First-principles data

We ran r2SCAN with spin–orbit coupling on holes in tetragonal bismuth oxyselenide (I4/mmm) (remark: The undoped crystal's own electrons and holes change the coefficient by 10 μV/K or more up to 10¹⁸ per cm³ at 600 K and up to 10¹⁹ at 900 K, and the second set's often at heavier doping and lower temperature too. Those values, of which some even have their sign reversed, hang on the gap, and on giving electrons and holes the same relaxation time. r2SCAN usually makes a gap too narrow. HSE06 gives these bands a gap of 0.82 eV) and found that its thermopower S with 1e+18 carriers/cm³ at 600 K is 510 μV K⁻¹, its thermopower S with 1e+19 carriers/cm³ at 600 K is 525 μV K⁻¹, its thermopower S with 1e+20 carriers/cm³ at 600 K is 332 μV K⁻¹ and its thermopower S with 1e+21 carriers/cm³ at 600 K is 163 μV K⁻¹. When In2RuI8 (C2/m) is calculated with r2SCAN+rVV10, the electron effective mass along [010] is 0.54 mₑ, the effective mass of electrons at an angle of 3° to the crystallographic a axis is 0.66 mₑ and the electron effective mass at 3° from the normal to the ab plane is 2.2 mₑ. We ran r2SCAN on Ca2Pd4Ge3Sb (P-4m2) and found that its density is 7.09 g/cm^3. When Rb2Li2SeS (P4mm) is calculated with r2SCAN+rVV10, the energy separation ΔE to the next valence band is 0.00 eV. When Fr2PdH6 (Fm-3m) is calculated with r2SCAN, the E_hull is 0.0 meV atom⁻¹, the density is 4.80 g/cm^3 and the formation enthalpy with spin-orbit coupling is -0.254 eV/atom. We ran r2SCAN on rhombohedral Ca3Pt8Cu (R3m) and found that its ħω_p is 4.36 eV, its r.m.s. Fermi speed is 4.70 ×10⁵ m/s, its electrical resistivity times electron MFP is 13.4 ×10⁻¹⁶ Ω m², its lowest plasma frequency ω_p is 4.34 eV, its ω_p,max is 4.42 eV and its resistivity scaling figure of merit ρλ for the best axis is 12.7 ×10⁻¹⁶ Ω m². When trigonal ordered Hg0.5Cd0.5Se (P3m1) is calculated with r2SCAN+rVV10, the square root of the per-axis mean-square displacement (MSD) of Hg at 298 K is 0.215 Å, the square root of the per-axis mean-square displacement (MSD) of Cd at 298 K is 0.160 Å and the square root of the per-axis mean-square displacement (MSD) of Se at 298 K is 0.150 Å. When Ac2GeCl2 (P-3m1) (at 300 K) is calculated with r2SCAN+rVV10, the frequency ω at which the normalized cumulative κ_L reaches 50% is 35 cm^-1 and the frequency ω at which the normalized cumulative κ_L reaches 90% is 93 cm^-1. When Ru6ZnGa5 (Cmmm) is calculated with r2SCAN, the saturation magnetization is 0.17 T and the spin polarisation at the Fermi level is -36 %. We ran r2SCAN on tetragonal ordered Ba0.25Sr0.75TiO3 (I4mm) and found that its size of the Ti NMR quadrupolar coupling C_Q is 4.72 MHz and its highest ν_NQR(Ti) is 0.990 MHz. When orthorhombic LuMn2O5 (Pbam) is calculated with HSE06, the highest Mn on-site moment magnitude within atom-centered spheres is 3.27 μB. We ran LDA on K3ScCl6 (R-3) and found that its frequency of the lowest Γ-point optical mode (negative values denote imaginary frequencies) is 61.00 cm^-1.